- BaBiO₃ (barium bismuthate) (space group #2): MACE-MPA-0 (machine-learned potential) volume of the unit cell 171.9 Å³, number of formula units Z 2
- Li₂ZnGeO₄ (lithium zinc germanate) (space group #7): r2SCAN+rVV10 unit cell volume 170.6 Å³, number of atoms in the cell 16, volume per atom 10.66 Å³
- AgScIn2Br6 (space group Fm-3m): r2SCAN meta-GGA conventional cell volume 1272 Å³, number of atoms in the cell 40
- AgInTe₂ (silver indium telluride) (space group #115): r2SCAN meta-GGA unit cell volume (Z = 1) 136.2 Å³, volume per atom 34.04 Å³
- CoZrAs (space group #216): HSE06 hybrid DFT unit cell volume 192.0 Å³, number of atoms in the cell 12
- IrNi₃La₄ (space group #25): r2SCAN meta-GGA volume of the unit cell (8 atoms) 184.7 Å³
- Ni₂ThGe₂ (space group #129): SevenNet-0 (machine-learned potential) unit cell volume (Z = 2) 169.2 Å³
- SnHgPb₃S₅ (space group #160): DFT (PBEsol) volume of the conventional unit cell (hexagonal axes) 724.8 Å³, number of atoms in the cell 30
- hexagonal GST124: DFT (PBEsol) unit cell volume (hexagonal axes, 21 atoms) 619.6 Å³, volume per atom 29.51 Å³
- TlRuSr₂O₆ (space group #225): DFT (PBEsol) (remark: not the ground state) unit-cell volume 547.6 Å³, number of atoms in the cell 40, volume per atom 13.69 Å³
- K2InH5 (space group P4/mmm): HSE06 hybrid DFT conventional cell volume (Z = 1) 144.3 Å³
- NbNi5 (space group Cmmm): r2SCAN meta-GGA cell volume 138.1 Å³, number of atoms in the cell 12
- Ag₂LiGe (space group #225): SCAN conventional cell volume 252.9 Å³, number of atoms in the cell 16
- Pd₆FeSc (space group #123): r2SCAN meta-GGA conventional cell volume 120.3 Å³, number of atoms in the cell 8, volume per atom 15.04 Å³
- Ga₃InN₄ (space group #156): DFT (PBEsol) cell volume 98.81 Å³, number of formula units Z 1, volume per atom 12.35 Å³
- SnSbTeSI (space group #166): r2SCAN+rVV10 unit cell volume (hexagonal axes) 942.0 Å³, number of formula units Z 6